Computed values

[G0W0 from r2SCAN (with r2SCAN's spin-orbit coupling added)] Bi3Cl2O4Rb (Amm2): calculated least direct gap by G0W0 with spin-orbit coupling = 3.81 eV, calculated excess of the least direct gap over the band gap by G0W0 with spin-orbit coupling = 0.08 eV
[r2SCAN] inverse perovskite CInTi3: energy of formation = -0.68 eV per atom